- Sc7HfIr16Al8 (Fm-3m): DFT-r2SCAN total magnetic moment 0.00 μB/formula unit
- Nb$_2$MnFeIr$_2$Al$_2$ (P$\bar{4}$m2, #115): DFT-PBEsol (remark: another spin order may be lower) magnetic moment 0.88 μB/formula unit
- Ba$_3$Mn$_4$Zn$_4$As$_4$Te$_5$ (P$\bar{4}$m2, #115): DFT-r2SCAN net moment 0.00 μB per formula unit
- Ru2Co3Ag (P4/mmm): vdW-DF2 (remark: another spin order may be lower) net magnetic moment 3.55 μB per formula unit
- Ba4CaZr3O11 (Amm2): DFT-r2SCAN net magnetic moment 0.00 μB/formula unit
- Ca$_2$CrReO$_6$ (Fm$\bar{3}$m, #225): DFT-PBE (remark: doubtful) magnetic moment per formula unit 1.0 μB
- NaIrSi (P2$_1$3, #198): DFT-r2SCAN magnetic moment per formula unit 0.00 μB
- Ca$_2$Cu$_3$Mn$_3$Tc$_8$O$_{24}$ (Pmmm, #47): r2SCAN+U (remark: the magnetic order is undecided) magnetic moment per formula unit 4.0 μB